NaCl-type barium telluride / vdW-DF-cx / formation enthalpy: -1.8 eV/atom [experiment: formation enthalpy -269.6 kJ/mol, or -1.397 eV/atom]
TiS2 [R3m], sheet, 1 layer / r2SCAN+D3(BJ) / cleaving energy: 0.4 J/m²
intermetallic CaY₂Au [Cmcm] / DFT (r2SCAN) / electronic density of states N(EF) with SO coupling: 0.79 per eV per atom
ScHf [P-6m2] / DFT (r2SCAN) / magnetic polarization J: 0.054 T / spin polarization ratio at the Fermi level: -1 %
intermetallic CaPd₂Bi [Fm-3m] / DFT (r2SCAN) / Pd 4d PDOS per atom integrated over occupied states: 9.6 / occupied Pd 4d band center relative to the Fermi level: -2.67 eV / Bi 6s PDOS per atom integrated over occupied states: 1.8 / occupied Bi 6s band center relative to the Fermi level: -11.22 eV / Bi 6p PDOS per atom integrated over occupied states: 3.7 / occupied Bi 6p band center relative to the Fermi level: -3.25 eV
intermetallic Y₃NiPd₂ [P2₁/m] / DFT (r2SCAN) / electric field gradient Vzz at Ni: -2.95 ×10²¹ V/m² / quadrupole asymmetry parameter for nickel: 0.69 / size of the Ni NMR quadrupolar coupling CQ: 11.5 MHz / highest zero-field quadrupole resonance frequency of the Ni nuclei: 6.21 MHz
huntite-type yttrium gallium borate [R32] / DFT (r2SCAN) (remark: signs depend on the cell's orientation) / d11 coefficient for second-harmonic generation: 2.05 pm/V
intermetallic Y₃RuAl₃Sn₂ [P-62m] / DFT (r2SCAN) / Y 4d PDOS per atom integrated over occupied states: 2.1 / occupied Y 4d band center relative to the Fermi level: -2.25 eV / Ru 4d PDOS per atom integrated over occupied states: 7.5 / occupied Ru 4d band center relative to the Fermi level: -1.91 eV / Al 3p PDOS per atom integrated over occupied states: 2.2 / occupied Al 3p band center relative to the Fermi level: -3.05 eV